According to r²SCAN shifted to the HSE06 gap, Al4GeO8 in C2/m has a refractive index at long wavelengths of 1.70, an electronic permittivity of 2.88, a refractive index at 589 nm of 1.71, a birefringence at long wavelengths of 0.032, a birefringence at 589 nm of 0.032 and a Abbe number of 74.